Task: estimate the r²SCAN result for GeNb6O16 (C2/c).
Answer: unit-cell volume (Z = 4) 1132 Å³

Task: estimate the PET-OMat-S (machine-learned potential) result for BaPbZr2O6 (Amm2).
Answer: unit-cell volume 302.2 Å³ and number of formula units Z 2

Q: What does PBEsol give for BaAl2SnO6 (R32)?
A: The unit-cell volume (hexagonal axes, Z = 3) is 332.1 Å³.

Q: What does r²SCAN give for NaNb3B8 (P6/mmm)?
A: The cell volume V is 111.7 Å³, the number of formula units Z is 1 and the volume per atom is 9.310 Å³.

Task: estimate the r²SCAN result for CsLiZnO2 (P3m1).
Answer: unit cell volume 74.16 Å³ and number of atoms in the cell 5

Q: What does r²SCAN give for CaMgIrH5 (P4/nmm)?
A: The cell volume V is 165.4 Å³ and the number of formula units Z is 2.

Task: estimate the LDA result for ordered CdSe0.25S0.5Te0.25 (Cm).
Answer: conventional cell volume (16 atoms) 436.7 Å³ and volume per atom 27.29 Å³

Task: estimate the r²SCAN result for TiMo3W2PtCu (Pm).
Answer: unit cell volume 121.6 Å³ and number of atoms in the cell 8

Task: estimate the r²SCAN result for Cd2TaN3 (Cmc21).
Answer: conventional cell volume 372.2 Å³ and number of formula units Z 4

Task: estimate the SevenNet-l3i5 (machine-learned potential) result for Cu4Al (C2/m).
Answer: cell volume 123.1 Å³, number of atoms in the cell 10 and volume per atom 12.31 Å³

Task: estimate the SevenNet-l3i5 (machine-learned potential) result for CaTl2Br4 (C2/m).
Answer: volume of the conventional unit cell 503.7 Å³ and number of atoms in the cell 14

Task: estimate the PBEsol+D3 result for ordered As2S2Te0.5Se0.5 (Imm2) (remark: doubtful: it relaxed to a cell whose proportions differ from the given one's by over 8%).
Answer: volume of the conventional unit cell 472.2 Å³ and number of atoms in the cell 20

Task: estimate the r²SCAN result for ordered MnAl0.75In0.25 (I4/mmm).
Answer: cell volume (16 atoms) 234.3 Å³ and volume per atom 14.64 Å³

Task: estimate the SCAN result for orthorhombic lanthanum indate.
Answer: volume of the unit cell (20 atoms) 279.6 Å³

Q: What does r²SCAN give for NbRe2B (Cmcm)?
A: The unit cell volume is 209.6 Å³ and the number of formula units Z is 4.

Task: estimate the rVV10 result for yttrium bromide (R-3).
Answer: unit-cell volume (hexagonal axes) 820.7 Å³ and number of atoms in the cell 24

Q: What does LDA give for cubic antiperovskite Ca3SiO?
A: The unit cell volume (5 atoms) is 97.89 Å³.

Q: What does r²SCAN give for Fe3Ru (Fm-3m)?
A: The volume of the unit cell (16 atoms) is 199.5 Å³.

Task: estimate the r²SCAN result for MnPd4 (I4/m).
Answer: unit cell volume (Z = 2) 149.0 Å³

Task: estimate the r²SCAN result for Y2Pd4InSn3 (P-4m2).
Answer: unit cell volume 215.0 Å³, number of formula units Z 1 and volume per atom 21.50 Å³

Task: estimate the r²SCAN result for ordered Ga1.5Al1.5BAs4 (R3m).
Answer: unit-cell volume (hexagonal axes, 48 atoms) 987.1 Å³

Q: What does r²SCAN give for Cu5As (Cmmm)?
A: The volume of the unit cell (Z = 2) is 147.4 Å³ and the volume per atom is 12.28 Å³.

Task: estimate the HSE06+D3 result for aluminum oxyfluoride (P21/c).
Answer: conventional cell volume 125.2 Å³ and number of atoms in the cell 12

Task: estimate the HSE06 result for BaIn6Sn2 (P4/mmm).
Answer: volume of the conventional unit cell (Z = 1) 268.3 Å³

Q: What does r²SCAN give for AlB2-type yttrium disilicide?
A: The cell volume (Z = 1) is 57.30 Å³ and the volume per atom is 19.10 Å³.

Task: estimate the PBEsol result for Li6Cu4P5 (I-4).
Answer: volume of the unit cell 420.3 Å³, number of formula units Z 2 and volume per atom 14.01 Å³

Q: What does LDA give for magnesium germanium arsenide (I-42d)?
A: The volume of the conventional unit cell is 386.7 Å³, the number of formula units Z is 4 and the volume per atom is 24.17 Å³.

Q: What does r²SCAN give for Sr2MnRuO6 (I4/mmm)?
A: The cell volume V (20 atoms) is 239.0 Å³.

Q: What does PBEsol+D3(BJ) give for U2Cu4Sb5 (I4/mmm)?
A: The cell volume V (22 atoms) is 425.1 Å³ and the volume per atom is 19.32 Å³.

Task: estimate the PBE result for Mn5Ni8Sn3 (R-3m).
Answer: volume of the conventional unit cell (hexagonal axes, 48 atoms) 646.6 Å³ and volume per atom 13.47 Å³

Q: What does WC give for silver (Fm-3m)?
A: The volume of the unit cell is 67.05 Å³ and the number of atoms in the cell is 4.

Q: What does PBEsol give for SrSn2Si2 (P-3m1)?
A: The unit cell volume (Z = 1) is 129.7 Å³.